PET-OMat-S (machine-learned potential) gives BaTeWO6 (P3) a conventional cell volume (9 atoms) of 154.6 Å³.
PBEsol predicts that Ni2SnSb (P-6m2) has a conventional cell volume of 66.90 Å³, a number of atoms in the cell of 4 and a volume per atom of 16.72 Å³.
PBEsol predicts that Sc8MgZn3Ga4 (Pm-3m) has a conventional cell volume of 294.5 Å³ and a number of formula units Z of 1.
LDA predicts that elemental potassium (Fm-3m) has a conventional cell volume of 228.1 Å³ and a number of atoms in the cell of 4.
r²SCAN predicts that Rb2Cu2HfTe4 (C222) has a conventional cell volume (18 atoms) of 576.2 Å³.
PBEsol predicts that Mg5Be2Se3Te4 (R3m) has a conventional cell volume (hexagonal axes) of 1131 Å³ and a number of atoms in the cell of 42.
PBEsol gives MnP-type VAs (Pnma) a conventional cell volume of 117.6 Å³ and a number of atoms in the cell of 8.
PBEsol predicts that AuAgIn4 (P4/mmm) has a conventional cell volume (Z = 1) of 140.4 Å³ and a volume per atom of 23.41 Å³.
HSE06 predicts that Be2SnPbPAs3 (P1) has a conventional cell volume (8 atoms) of 175.2 Å³.
PBEsol+D3 gives Ca6SO2Cl6 (P-31m) a conventional cell volume of 320.7 Å³, a number of atoms in the cell of 15 and a volume per atom of 21.38 Å³.
r²SCAN predicts that Re3Co (P63/mmc) has a conventional cell volume (Z = 2) of 108.3 Å³.
vdW-DF-cx gives Ba2LaRuO6 (R-3) a conventional cell volume (hexagonal axes, Z = 3) of 467.5 Å³.